First-principles data

Q: What does DFT-r2SCAN give for PtIrCsSiAs (Imm2)?
A: The conventional cell volume is 242.4 Å³ and the number of formula units Z is 2.

Q: What does DFT-HSE06 give for InMgCu2Ag2Sc2 (P-4m2)?
A: The unit cell volume (Z = 1) is 143.7 Å³.

Q: What does DFT-r2SCAN give for CuC6N4H8 (Fdd2)?
A: The cell volume (304 atoms) is 3076 Å³.

Q: What does DFT-PBE give for BaHg (Pm-3m)?
A: The unit cell volume is 76.40 Å³ and the number of atoms in the cell is 2.

Task: estimate the DFT-PBEsol result for Ga2InAs3 (C222_1).
Answer: unit-cell volume (Z = 4) 585.0 Å³ and volume per atom 24.38 Å³

Q: What does DFT-PBEsol give for AlGaIn2Sb4 (Amm2)?
A: The unit cell volume is 506.4 Å³, the number of atoms in the cell is 16 and the volume per atom is 31.65 Å³.

Q: What does DFT-r2SCAN give for Sn2Ni5Ba (Immm)?
A: The unit-cell volume is 278.9 Å³ and the number of formula units Z is 2.

Task: estimate the N12 result for InKI3 (R-3).
Answer: unit-cell volume (hexagonal axes) 1352 Å³, number of atoms in the cell 30 and volume per atom 45.08 Å³

Task: estimate the DFT-PBE result for ZnCdTe2 (P3m1).
Answer: cell volume 131.5 Å³ and number of formula units Z 1

Task: estimate the r²SCAN+D3(BJ)-ATM result for TlRbS (P3m1).
Answer: cell volume V (3 atoms) 101.1 Å³

Q: What does PET-OMat-S (machine-learned potential) give for Sn2Pb3Se2Te3 (R3m)?
A: The unit cell volume (hexagonal axes, 30 atoms) is 968.7 Å³.

Task: estimate the DFT-PBE result for HfNiO3 (R-3).
Answer: volume of the conventional unit cell (hexagonal axes) 345.6 Å³, number of atoms in the cell 30 and volume per atom 11.52 Å³

Task: estimate the GFN1-xTB (tight binding) result for Nb6Mo (C2/m).
Answer: conventional cell volume (14 atoms) 259.5 Å³ and volume per atom 18.53 Å³

Task: estimate the DFT-PBE result for sodium phosphide (Fm-3m).
Answer: cell volume (16 atoms) 343.0 Å³

Task: estimate the SevenNet-0 (machine-learned potential) result for Be7HgS5Se3 (P3m1).
Answer: cell volume 269.1 Å³, number of atoms in the cell 16 and volume per atom 16.82 Å³

Task: estimate the DFT-PBE result for Mg4Mo3O13 (P-43m).
Answer: cell volume V (20 atoms) 610.2 Å³